Ag2 Cl1 I1 [P4mm]; GFN1-xTB (tight binding); cell volume V: 103.7 Å³; number of formula units Z: 1
1T-HfS2 [P-3m1]; MACE-MPA-0+D3(BJ) (machine-learned potential); cell volume V: 64.77 Å³; number of atoms in the cell: 3
Al1 Pt1 W1 [P4/nmm]; EAM (force field); cell volume V: 95.97 Å³; number of formula units Z: 2; volume per atom: 16.00 Å³
C3 Ge1 Si3 Sn1 [P3m1]; DFT-LDA; cell volume V: 109.7 Å³; number of atoms in the cell: 8; volume per atom: 13.71 Å³
Cr2 Mn1 Te4 [C2/m]; r²SCAN+rVV10; cell volume V (14 atoms): 355.3 Å³
Pb2 Se1 Te1 [P3m1]; PET-MAD-S 1.6 (machine-learned potential); cell volume V: 161.8 Å³; number of formula units Z: 1
Au1 Bi1 K2 [Cmcm]; rev-vdW-DF2; cell volume V: 556.8 Å³; number of formula units Z: 4
Hf1 Si4 Ti3 [Pmmm]; GGA-PBEsol; cell volume V (8 atoms): 118.8 Å³
Co1 H1 [P63/mmc]; r²SCAN; cell volume V (4 atoms): 25.00 Å³
Ca6 O1 S1 Si2 [C2/m]; HSE; cell volume V (20 atoms): 487.1 Å³
Be1 Ge1 S3 [R3m]; PET-MAD-S 1.6+D3(BJ) (machine-learned potential); cell volume V (hexagonal axes): 287.2 Å³; number of formula units Z: 3
Hg2SSe [P63mc]; PET-MAD-S 1.6 (machine-learned potential); cell volume V: 223.5 Å³; number of atoms in the cell: 8
C5 Cr6 [C2/m]; PET-OMat-S (machine-learned potential); cell volume V: 204.2 Å³; number of atoms in the cell: 22
Mg1 O4 S1 [I-4]; PET-OMAD-S (machine-learned potential); cell volume V: 209.9 Å³; number of formula units Z: 2
Sr2PbS3 [C2/c]; SevenNet-l3i5 (machine-learned potential); cell volume V (24 atoms): 664.3 Å³; volume per atom: 27.68 Å³
wadeite-type K2TiSi3O9; HSE; cell volume V (30 atoms): 399.0 Å³
Cd4 S2 Se1 Te1 [C2]; GGA-PBEsol; cell volume V (32 atoms): 890.0 Å³
Mn1 Te4 Ti1 [P-3m1]; r²SCAN+rVV10; cell volume V (Z = 1): 162.7 Å³
Cl7 Tl1 Y2 [P1]; HSE; cell volume V (10 atoms): 305.4 Å³
Al3 Mo2 [I4/mmm]; DFT-LDA; cell volume V (10 atoms): 148.0 Å³
As1 Ba1 K1 [F-43m]; GGA-PBEsol; cell volume V (Z = 4): 457.8 Å³
Se4 Ti1 Tl4 [P21/c]; r²SCAN+rVV10; cell volume V (36 atoms): 1090 Å³; volume per atom: 30.27 Å³
Au1 Br4 In1 Rb2 [P2/m]; GGA-PBEsol; cell volume V: 296.7 Å³; number of atoms in the cell: 8
Au2 Cd1 Ge1 Te4 [I-42m]; HSE12s; cell volume V (16 atoms): 505.0 Å³